DFT results

tetragonal YPt$_2$Ag (I4/mmm) was studied in r²SCAN, where its formation energy equals -0.82 eV per atom.
Within r²SCAN, the (100) tetragonal BaNi$_2$Ga$_2$ surface (I4/mmm) (4.2 Å film) is found to have a surface formation energy of 0.81 J/m².
monoclinic La$_6$P$_2$Te$_3$S (C2/m) was studied in r²SCAN+rVV10 (remark: metallic, and in good metals electrons carry most of the heat), where its bulk/shear modulus ratio equals 1.81, its longitudinal acoustic velocity equals 4.47 km/s, its shear wave velocity equals 2.53 km/s, its mean sound velocity v$_m$ equals 2.81 km/s, its Debye temperature θ$_D$ equals 269 K and its κ$_{min}$ equals 0.55 W/m-K.
Within r²SCAN+rVV10, tetragonal La$_4$SiBi$_2$ (I$\bar{4}$2d) is found to have a plasma frequency ω$_p$ of 1.38 eV, a v$_F$,rms of 1.88 ×10⁵ m/s, a figure of merit ρ$_{0λ}$ of 53.9 ×10⁻¹⁶ Ω m², a min. plasma freq. of 1.35 eV, a maximum plasma energy ħω_p of 1.40 eV and a ρ × λ (best axis) of 50.8 ×10⁻¹⁶ Ω m².
monoclinic Y$_6$P$_5$F (C2/m) was studied in r²SCAN, where its avg. Bader vol. (Y) equals 15.6 Å^3, its avg. Bader vol. (P) equals 30.7 Å^3 and its avg. Bader vol. (F) equals 17.2 Å^3.
Within r²SCAN, hexagonal Sm-Co-Ga compound SmCo3Ga2 (P6/mmm) is found to have an avg. Bader vol. (Sm) of 17.7 Å^3, an avg. Bader vol. (Co) of 14.1 Å^3 and an avg. Bader vol. (Ga) of 15.3 Å^3.
Within PET-MAD-S 1.6 (machine-learned potential), Mg2Cd3ZnTe6 (P-4m2) is found to have an elastic stiffness c44 of 19.44 GPa, a Poisson's ratio from the Hill-averaged bulk and shear moduli of 0.337, a longitudinal wave speed c$_L$ in a polycrystal of 3.376 km/s, a transverse sound velocity v$_t$ of the polycrystalline aggregate of 1.673 km/s and a Debye temperature from elastic constants of 173.5 K.
Rb2AgH3 (Fmmm) was studied in r²SCAN+rVV10, where its Ag-site V$_{zz}$ equals 34.0 ×10²¹ V/m² and its quadrupole asymmetry parameter for silver equals 0.17.
monoclinic TaW$_3$S$_5$Se$_3$ (Cm) (+2% biaxial strain in the (100) plane) was studied in r²SCAN+D3(BJ), where its DOS within ~0.4 eV of E$_F$ equals 0.225 states/eV per atom, its energy relative to the unstrained structure equals 12.21 meV/atom and its average in-plane stress (σ$_{xx}$ + σ$_{yy}$)/2 (tensile > 0) equals 5.048 GPa.
Within r²SCAN with spin–orbit coupling, triclinic C$_{14}$H$_{10}$ClNO$_3$S (P$\bar{1}$) is found to have an energy separation of the spin-split valence bands of 0.00 meV, a valence-band spin-splitting coefficient α of 0.00 eV Å, a conduction-band spin splitting of 0.00 meV and a coefficient α of the linear-in-k spin splitting in the conduction band of 0.00 eV Å.
Within HSE06, the (001) tetragonal UMn$_4$P$_2$ surface (P4$_2$/mnm) (8.9 Å film) (remark: doubtful: it includes the strain energy of another functional's geometry) is found to have a surface formation energy of 2.88 J/m².
orthorhombic Fe$_3$Pd$_3$Pt$_2$ (Pmmm) was studied in r²SCAN, where its cell volume per atom equals 14.2 Å^3/atom.